Simulation summary

Crystal, Symmetry, Functional, Remark, Result
NbRbI5Cl, #1, GGA-PBEsol, -, volume of the unit cell 302.1 Å³; number of atoms in the cell 8; volume per atom 37.76 Å³
CuO, P42/mmc, GGA-PBE, -, volume of the unit cell (4 atoms) 45.17 Å³; volume per atom 11.29 Å³
NaBiSe2, R-3m, r2SCAN+rVV10, -, volume of the unit cell (hexagonal axes) 316.7 Å³; number of atoms in the cell 12
Ta3ZrC4, #139, AM05, -, volume of the unit cell 180.4 Å³; number of formula units Z 2
In2Hg3Se6, #5, HSE, -, volume of the unit cell (22 atoms) 646.1 Å³
Rb2PbAs2, Ibam, HSE, -, volume of the unit cell 774.7 Å³; number of atoms in the cell 20
Co2PtSi6, P-3m1, LDA, -, volume of the unit cell (Z = 1) 120.6 Å³
In2AlP2Sb, Imm2, r²SCAN, -, volume of the unit cell 321.0 Å³; number of atoms in the cell 12
V2TiB2N, #59, r²SCAN, -, volume of the unit cell (12 atoms) 110.0 Å³
WSSe, #164, PET-OMat-S+D3(BJ) (machine-learned potential), -, volume of the unit cell (Z = 2) 112.8 Å³
wurtzite tin carbide, -, LDA, -, volume of the unit cell (4 atoms) 63.17 Å³
HgCdCl4, #115, PBE+D3(BJ), -, volume of the unit cell (6 atoms) 157.8 Å³; volume per atom 26.29 Å³
SrLiNaSiO4, #82, CHGNet 0.3.0+D3(BJ) (machine-learned potential), -, volume of the unit cell 190.4 Å³; number of formula units Z 2; volume per atom 11.90 Å³
Zn3PbSe2Te2, #8, r²SCAN, -, volume of the unit cell 455.7 Å³; number of formula units Z 2
Al4MgY, #216, HSE12s, -, volume of the unit cell (Z = 4) 468.8 Å³
AlHf6As2, #189, GGA-PBEsol, -, volume of the unit cell (Z = 1) 171.3 Å³
MoMn2Ge, #139, r²SCAN, -, volume of the unit cell 114.0 Å³; number of formula units Z 2
Ru2AgTi, #119, GGA-PBE, -, volume of the unit cell (Z = 2) 120.0 Å³
MoSiO6P, #14, r2SCAN+U+rVV10, -, volume of the unit cell 429.1 Å³; number of formula units Z 4; volume per atom 11.92 Å³
nitinol, #166, GGA-PBEsol, doubtful: it relaxed to a cell whose proportions differ from the given one's by over 8%, volume of the unit cell (hexagonal axes) 79.65 Å³; number of atoms in the cell 6; volume per atom 13.27 Å³
TiNb2Co4Al5, Pm, r²SCAN, -, volume of the unit cell (Z = 1) 164.0 Å³; volume per atom 13.66 Å³
RhLi4SbO6, #5, r²SCAN, -, volume of the unit cell (Z = 2) 224.2 Å³
Li2Nb2Se3S, P3m1, r2SCAN+D3(BJ)-ATM, -, volume of the unit cell (8 atoms) 138.4 Å³
Al3Ga2Zr, #15, PET-MAD-S 1.6 (machine-learned potential), -, volume of the unit cell 407.8 Å³; number of formula units Z 4
NiLi2Si2, #141, r²SCAN, -, volume of the unit cell 260.4 Å³; number of formula units Z 4; volume per atom 13.02 Å³
AlNb, #11, rev-vdW-DF2, -, volume of the unit cell (Z = 2) 67.09 Å³
Al3Ti2Zr3, #193, r²SCAN, -, volume of the unit cell 307.4 Å³; number of atoms in the cell 16
SnZnSSe, P63mc, r²SCAN, -, volume of the unit cell 224.0 Å³; number of atoms in the cell 8
Ba5Bi2O2, C2/m, r2SCAN+rVV10, -, volume of the unit cell 718.7 Å³; number of formula units Z 2
strontium azide, #68, r²SCAN, -, volume of the unit cell 422.5 Å³; number of formula units Z 4
Mg4TeSeS10, #2, r²SCAN, -, volume of the unit cell 340.0 Å³; number of formula units Z 1; volume per atom 21.25 Å³
In2Sr, #74, GGA-PBEsol, -, volume of the unit cell 346.1 Å³; number of atoms in the cell 12; volume per atom 28.84 Å³